First-principles data

hybrid DFT (HSE06) run on SrxCa1−xTa2O6 (x = 0.667) (Pnma, No. 62), randomly substituted solid solution finished: theoretical Eg = 4.96 eV